Simulation summary

crystal	space group	method	plasma energy in r2SCAN [eV]	resistivity at 300 K of a square wire 8 nm wide in r2SCAN [μΩ cm]	phonon-limited resistivity at 77 K by Ziman's formula in r2SCAN [μΩ cm]	Drude lifetime of the electrons at 300 K in r2SCAN [fs]	rise of the phonon-limited resistivity with temperature at 300 K in r2SCAN [% per K]	ratio of the highest to the lowest resistivity by direction in r2SCAN
orthorhombic hafnium titanium phosphide HfTi2P	Cmcm	DFT-r2SCAN	2.82	39.0	4.83	15.0	0.387	2.41